DFT results

Compound; Space group; Case; Functional; Remark; Result
Pd(111) on RuSi(110) (caesium chloride structure); -; -; r²SCAN+rVV10; -; equilibrium interface separation deq 2.01 Å
Sb₄Se₃; R-3m; +1% uniaxial deformation along [1-100]; MACE-MPA-0+D3(BJ) (machine-learned potential); -; average volume per atom 27.2 Å^3/atom
HfPt2SSe5; P3m1; -; r²SCAN+rVV10; -; "calculated density 8.236 g cm⁻³; average nearest-neighbor distance 2.541 Å; a 3.698 Å; c-axis length 16.95 Å; average distance from the Hf site to its 6 nearest neighbors 2.656 Å"
AgAl₂CuS₄; I-42m; Ge-on-Al substitution, 1 out of 8; r²SCAN; doubtful; "total magnetic moment per cell 0.111 Bohr magnetons; maximum atom-resolved spin moment 0.020 Bohr magnetons"
In5Ga3Se5S3; P3m1; Hg substituting for Ga (site 2 of 3), 16.7% Hg; r²SCAN+D3(BJ); -; calculated HOMO-LUMO gap 0.000 eV
CaMnSe₂; R-3m; -; r²SCAN; -; magnetic moment per atom 0.00 Bohr magnetons per atom
LaMg2Ag4; I4/mmm; on the lattice of SrMg2Ag4; HSE12s; -; calculated band gap Eg 0.00 eV
ErKO₂; R-3m; C-on-O substitution, at the chemical potential limit most favorable to the defect; r²SCAN with HSE06 band edges; further charges may be stable; "E_form at the VBM (q = +4) -3.99 eV; E_form at the VBM (q = +1) 2.41 eV; E_form at the VBM (q = 0) 4.51 eV; E_form at the VBM (q = -1) 8.03 eV; E_form at the VBM (q = -2) 12.35 eV"
K2Na2Nd4Nb2O13; C2/c; -; r²SCAN; -; "electron effective mass along the c axis 14 m₀; conduction-band effective mass along b 16 m₀"
TeZr₃; I-4; -; r²SCAN; -; "min. plasma freq. over all directions 1.20 eV; largest principal value of the plasma frequency tensor 1.43 eV; ωp (E ∥ a) 1.43 eV; b-axis plasma frequency 1.43 eV; c-axis plasma frequency 1.20 eV; root-mean-square band velocity at EF 1.54 10⁵ m/s"
Fe2P-type Pt2Ge; P-62m; -; r²SCAN; -; "calculated density 16.55 g cm⁻³; decomposition energy (negative if stable) 69 meV/atom; cohesive energy (E_coh) 5.44 eV per atom; DOS at the Fermi level 0.19 per eV per atom"
BaSrRhO4; I4mm; -; r²SCAN; -; "magnetization 0.12 T; electron spin polarisation at εF -92 %"